Calculations on Pt2PdNi3 (P3m1) with PBEsol+DMFT yield an electronic specific heat coefficient Cel/T of 73.80 mJ/(mol K²). With r²SCAN, we obtain for AgAu5Ge (P4/mmm) an E_hull of 55 meV/atom, an E_coh of 3.39 eV atom⁻¹, a D(EF) of 0.28 per eV per atom, a γ_bare of 4.62 mJ/(mol K²), a theoretical density of 15.16 g/cm^3 and an energy of formation including the spin-orbit interaction of 0.022 eV atom⁻¹. Calculations on Ti4Co5Ni (P4/mmm) with r²SCAN yield an E_hull of 61 meV/atom, an E_coh of 5.00 eV atom⁻¹, a D(EF) of 0.51 per eV per atom, a γ_bare of 12.1 mJ/(mol K²) and a theoretical density of 7.06 g/cm^3. With PBEsol+DMFT, we obtain for LaVN2 (P4/mmm) an electronic specific heat coefficient Cel/T of 1.996 mJ/(mol K²).